First-principles data

Formula & Space group & Case & Functional & Result \\
\hline
Rb2AgVS4 & Fddd & hole-type charge carriers & HSE06 + spin-orbit coupling & S (300 K, doping 1e+18 cm⁻³) 615 μV/K; S (300 K, doping 1e+19 cm⁻³) 418 μV/K; S (300 K, doping 1e+20 cm⁻³) 227 μV/K; S (300 K, doping 1e+21 cm⁻³) 82 μV/K \\
PtS2 & R-3m & point defect F_{S}, under the most favorable growth conditions for the defect & r2SCAN+rVV10 with HSE06 band edges & energy of defect formation with the Fermi level at the gap centre 1.08 eV \\